Task: estimate the r²SCAN result for CaCr₆Sn (Pmma).
Answer: density 5.73 g/cm³, energy above competing phases 50 meV/atom, cohesive energy 3.42 eV/atom and states at Fermi level 0.13 per eV per atom

Task: estimate the MS0 result for Hf₆Co₄Cu₅Au (Amm2).
Answer: density of states within about 0.4 eV of the Fermi level 0.701 states/eV per atom

Task: estimate the r²SCAN result for NbSnSb (Fmmm).
Answer: density 8.34 g/cm³, energy above competing phases 36 meV/atom, cohesive energy 4.28 eV/atom and states at Fermi level 0.31 per eV per atom

Q: What does r²SCAN give for TaZnGa (Amm2)?
A: The reflectance (450 nm) is 49 %, the reflectance (550 nm) is 53 %, the reflectance (633 nm) is 54 % and the reflectance (650 nm) is 54 %.